DFT results

| Compound | Space group | Case | Functional | Remark | Result | experimental value |
|---|---|---|---|---|---|---|
| D0a Ni3Mo | - | - | PBEsol | - | calculated band gap 0.00 eV | - |
| CaTiO(PO4) | C2/c | - | r²SCAN+U | - | electron density of states mass 4.6 m_e; effective density of conduction states at 300 K 2.5e+20 per cm³; distance to the next conduction band of its spin 0.14 eV; hole mass 12 m_e; hole density of states mass 14 m_e; effective density of valence states at 300 K 1.3e+21 per cm³ | - |
| Ca2Sb | I4/mmm | holes | HSE06 + SOC | - | Seebeck coefficient at 300 K (doping 1e+18 per cm³) 611 μV/K; Seebeck coefficient at 300 K (doping 1e+19 per cm³) 414 μV/K; Seebeck coefficient at 300 K (doping 1e+20 per cm³) 225 μV/K; Seebeck coefficient at 300 K (doping 1e+21 per cm³) 76 μV/K | - |
| AgSe3 | I4/mmm | - | r²SCAN | - | mean Bader basin volume (Ag) 18.7 Å³; mean Bader basin volume (Se) 22.5 Å³ | - |
| Co3FeN4 | I-42m | - | r²SCAN | - | site moments (Fe) -0.34 μB | - |
| bismuth phosphate (0001) [P3121]/boron nitride (0001) [P63/mmc] junction | - | - | r²SCAN+rVV10 | - | work of separation 0.27 J/m²; shortest distance across 2.72 Å; interface dipole 0.17 eV | - |
| Ag2BaSiS2Te2 | C2 | - | HSE06 | - | calculated smallest direct gap 1.716 eV | - |
| GaPt6Ba2P | R-3m | - | r²SCAN | - | field gradient Vzz (Ba) -6.11 ×10²¹ V/m²; field gradient's asymmetry (Ba) 0.00; quadrupole coupling size (Ba) 34.8 MHz; highest NQR line (Ba) 17.4 MHz; field gradient Vzz (Ga) -11.3 ×10²¹ V/m²; field gradient's asymmetry (Ga) 0.00 | - |
| GaCrB2O6 | R-3 | - | PBEsol | - | lowest optical phonon at the zone centre (negative if imaginary) 237.6 cm⁻¹ | - |
| C36H28Fe3N10S2 | P-1 | 57Fe Mössbauer spectrum | r²SCAN+rVV10 | - | mean isomer shift against α-iron 0.38 mm/s | - |
| InRhY(10-10) slab | P-62m | Y-terminated, with Rh beneath | r²SCAN | - | tensile surface stress averaged over directions 0.9 N/m | - |
| Ga6Mg5 | Cmmm | - | r²SCAN | - | shear modulus 25.1 GPa; Young's modulus 65.1 GPa; Poisson ratio 0.30; density 4.14 g/cm³; hydrostatic bulk modulus 48.6 GPa; universal anisotropy index 2.6 | - |
| CrRbFr2F6 | Fm-3m | - | HSE06 | - | sizes of the largest moments within atomic spheres (Cr) 2.44 μB | - |
| Ag2GeS3 | P212121 | - | r²SCAN+rVV10 | - | formation energy -0.26 eV/atom | Ag2GeS3 (Cmc21): formation enthalpy = -198 kJ/mol (298 K, EMF) |
| Cs2NaCuCl6 | Fm-3m | - | r²SCAN+rVV10 | - | mean field temperature 45 K; Curie Weiss temperature -134 K; magnon bandwidth 23 meV; fastest magnon speed 18 km/s | - |
| Pd5Si2 | C2/c | - | MACE-MPA-0 (machine-learned potential) | - | shear modulus (Hill average) 32.53 GPa; Young's modulus (Hill average) 90.64 GPa; Poisson's ratio (Hill average) 0.393; longitudinal speed of sound in a polycrystal 4.450 km/s; transverse speed of sound in a polycrystal 1.868 km/s; elastic Debye temperature 255.2 K | - |
| ordered LaPtSb0.5P0.5(11-20) slab | P3m1 | t_film = 6.6 Å | optB88-vdW | doubtful: the gap is so narrow that the bands may be crossed or inverted | calculated smallest direct gap 0.090 eV | - |
| Zn3Au2Pt | P4/mmm | - | PBEsol | - | volume 14.9 Å³/atom | - |
| Ga3Fe4Si | Im-3m | - | PBEsol | - | density of states within about 0.2 eV of the Fermi level 0.958 states/eV per atom; spin polarisation near the Fermi level -57.46 %; largest spin moment on one atom 0.406 μB | - |
| platinum diselenide (0001) [P-3m1]/copper zinc germanium sulfide (110) [I-42m] junction | - | - | r²SCAN+rVV10 | this method failed a lab check: work of separation | work of separation 0.33 J/m² | - |
| aluminum fluoride (0001) [R-3c]/gallium oxide (0001) [R-3c] heterostructure, lattice match 3 | - | - | r²SCAN+rVV10 with HSE06 band edges | - | valence offset (film less substrate) -3.31 eV; conduction offset (film less substrate) 2.80 eV | - |
| tetragonal SiS2 | I-42d | S vacancy | HSE06 | - | transition level above valence band (+2/0) 1.20 eV; transition level below conduction band (+2/0) 3.01 eV; transition level above valence band (0/-1) 3.45 eV; transition level below conduction band (0/-1) 0.75 eV; transition level above valence band (-1/-2) 3.68 eV; transition level below conduction band (-1/-2) 0.52 eV | - |
| AuS2Cl | C2221 | - | rev-vdW-DF2 | - | volume 24.5 Å³/atom | - |
| Pd5AuIn4 | P4/mmm | - | r²SCAN | - | elastic constant (C11) 150 GPa; elastic constant (C12) 135 GPa; elastic constant (C13) 132 GPa; elastic constant (C33) 162 GPa; elastic constant (C44) 59.7 GPa; elastic constant (C66) 67.4 GPa | - |